First-principles data

1. BaRhPuO$_{6}$ (barium rhodium plutonium oxide) in #163: r2SCAN shifted to the HSE06 gap long-wavelength refractive index 2.50, optical dielectric constant 6.24, refractive index at 589 nm 2.58, long-wavelength Δn 0.494, refractive-index anisotropy at 589 nm 0.423, absorption threshold for vertical transitions at α = 1 μm⁻¹ 1.86 eV